DFT results

Q: What does r2SCAN give for Sr₂CoFeO₆ (space group R-3m, No. 166)?
A: The magnetic moment per formula unit is 5.0 μB.

Task: estimate the r2SCAN result for Ta₂Fe₃Ge (space group R-3m, No. 166).
Answer: magnetic moment 0.00 μB/formula unit

Task: estimate the SCAN result for HfVSe4 (space group R-3m) (remark: another spin order may be lower).
Answer: net moment per formula unit 1.99 μB

Task: estimate the r2SCAN result for VNiPt (space group Pmmm, No. 47).
Answer: net moment per formula unit 0.22 μB

Q: What does HSE06 give for Fe₂O(PO₄) (space group I4₁md, No. 109)?
A: The net moment per formula unit is 0.00 μB.

Q: What does r2SCAN+rVV10 give for Nb₃SBr₇ (space group P3m1, No. 156)?
A: The magnetic moment per formula unit is 0.00 μB.

Task: estimate the r2SCAN result for MnIr₃ (space group P2/m, No. 10).
Answer: magnetic moment per formula unit 0.00 μB

Task: estimate the r2SCAN result for Hf3SnO8 (space group Pmmm).
Answer: total magnetization per formula unit 0.00 μB

Q: What does r2SCAN give for Zr2V3Mo (space group R-3m)?
A: The net moment per formula unit is 0.33 μB.

Q: What does optB88-vdW give for GdIn₃ (space group Pm-3m, No. 221) (remark: in its own antiferromagnetic order)?
A: The total spin moment is 0.00 μB/formula unit.

Q: What does r2SCAN+rVV10 give for Na2CN (space group R3m)?
A: The total spin moment per formula unit is 0.00 μB.

Task: estimate the r2SCAN+rVV10 result for TlBe2F5 (space group P321).
Answer: magnetic moment per formula unit 0.00 μB